Formula  Symmetry  System  Functional  Remark  Result
indium oxide  -  O diffusion via vacancies, bixbyite, 2+ charge state  CCSD(T) embedded in RPA+  not checked against measurements  Em (shortest jump, 2.81 Å) 0.87 eV
zinc telluride  F-43m, No. 216  interstitial Ga diffusion, zinc-blende, 1+ charge state  DFT-HSE06  -  3D migration energy barrier Em 1.24 eV
zinc selenide  -  interstitial P diffusion, zinc-blende, 1+ charge state  RPA+ on HSE06's orbitals  this method missed its lab check  energy barrier for migration in three dimensions 0.86 eV
SiO2  P3221  Ge migration by the interstitial mechanism, α-quartz, charge +2  DFT-r2SCAN  -  migration barrier Em in the [0 0 1] direction 0.17 eV; upper-bound migration barrier for 3D percolation 1.30 eV
boron arsenide  -  interstitial Mn diffusion, zinc-blende, neutral charge state, unpaired electrons: 3  DFT-HSE06  this method missed its lab check  energy barrier for migration in three dimensions 1.81 eV
hafnium oxide  -  migration of the Ti_Hf–V_Hf pair, polar orthorhombic, 4- charge state  DFT-r2SCAN  this method missed its lab check  activation energy for migration along [0 0 1] 2.38 eV
silicon carbide  F-43m, No. 216  interstitial Ca diffusion, 3C, 2+ charge state  DFT-HSE06  -  3D migration energy barrier Em 1.45 eV
ZrO2  -  H migration by the interstitial mechanism, tetragonal, charge +1  DFT-r2SCAN  this method missed its lab check  energy barrier for migration in three dimensions 0.36 eV